DFT results

Formula  Symmetry  System  Method  Remark  Result
Ba₂FeLi  R3m, rhombohedral  -  AM05  not the ground state  density of states within about 0.2 eV of the Fermi energy 2.045 states/eV per atom; ⟨vF⟩ 1.402 10⁵ m/s; spin polarisation near the Fermi level -56.78 %; maximum spin magnetic moment on a single atom 2.908 μB
CuAsS  P3̄m1, trigonal  lattice fixed to that of CuAsSe  HISS+SOC  -  density of states within about 0.2 eV of the Fermi energy 0.210 states/eV per atom
HgBe₂SeTe₂  C222, orthorhombic  -  optB88-vdW  -  density of states within about 0.2 eV of the Fermi energy 0.039 states/eV per atom
CaRuCoAs₂  I4̄m2, tetragonal  -  HSE12+SOC  doubtful: it relaxed to a cell whose proportions differ from the given one's by over 8%  density of states within about 0.2 eV of the Fermi energy 0.217 states/eV per atom
HfPd₂Cu  P4/mmm, tetragonal  -  mBEEF  -  density of states within about 0.2 eV of the Fermi energy 0.808 states/eV per atom; ⟨vF⟩ 2.825 10⁵ m/s
Ni2Al3  P63/mmc  -  MS2  -  density of states within about 0.2 eV of the Fermi energy 0.450 states/eV per atom
TiSiGe  Fdd2, orthorhombic  (010) slab, 6.5 Å thick layer  LDA  -  density of states within about 0.2 eV of the Fermi energy 1.053 states/eV per atom
LaRu₂Ga  Cmcm, orthorhombic  -  vdW-DF-cx  -  density of states within about 0.2 eV of the Fermi energy 0.779 states/eV per atom